DFT (PBE) run on BBrEu2O3 in P-3m1, trigonal finished: maximum magnetic moment on an individual atom = 6.78 Bohr magnetons, μ0M = 1.28 T, absolute DOS spin polarization at EF = 97 %, ferromagnetic stabilization energy relative to the lowest competing magnetic order = 1 meV per magnetic atom
DFT (PBEsol) run on theta-CuGa2 finished: relative temperature coefficient of the electron-phonon resistivity, d(ln ρ)/dT, at 300 K = 0.35 % per K
r²SCAN+U run on O5Ti2V in C2/c, monoclinic finished: maximum magnetic moment on an individual atom = 2.02 Bohr magnetons, μ0M = 0.00 T, ferromagnetic stabilization energy relative to the lowest competing magnetic order = -4 meV per magnetic atom
r2SCAN meta-GGA run on Fe8NiRh in P1, triclinic finished: ρ_calc = 8.40 g/cm^3, E_hull (compound itself excluded from the hull) = 27 meV/atom, cohesive energy = 4.81 eV per atom, density of states at the Fermi energy = 0.48 per eV per atom
r²SCAN+U+rVV10 run on Fe(OH)Br in C2/m finished: enthalpy of formation = -1.14 eV per atom
r2SCAN meta-GGA run on FeOs in Pm-3m, cubic finished: ρ_calc = 15.78 g/cm^3, E_hull (compound itself excluded from the hull) = 135 meV/atom, cohesive energy = 6.26 eV per atom, density of states at the Fermi energy = 0.76 per eV per atom
PET-OMAD-S (machine-learned potential) run on MoP in P-6m2, -1.5% uniaxial strain along [11-20], other dimensions held finished: lowest ω_opt(Γ) (< 0 if imaginary) = 408.6 1/cm
r2SCAN meta-GGA run on NaSeO3 in P21/m finished: ρ_calc = 3.10 g/cm^3, E_hull (compound itself excluded from the hull) = 48 meV/atom, cohesive energy = 3.63 eV per atom
isotropic Eliashberg theory in PBEsol run on CaIrSn2 in Cmcm, orthorhombic finished: superconducting critical temperature Tc from the isotropic Eliashberg equations = 0.0 K
DFT (PBE) run on BiMg7 in P-6m2, hexagonal finished: ρ_calc = 3.29 g/cm^3, E_hull (compound itself excluded from the hull) = 31 meV/atom, cohesive energy = 1.67 eV per atom, density of states at the Fermi energy = 0.43 per eV per atom
PET-OMat-S (machine-learned potential) run on AlCuTi in I4mm, tetragonal finished: compression modulus = 123 GPa
r²SCAN0 run on Al2O5Si in Cc, monoclinic finished: enthalpy of formation = -3.28 eV per atom [measured: Al2O5Si (phase not stated): formation enthalpy -619.5 kcal/mol (298 K)]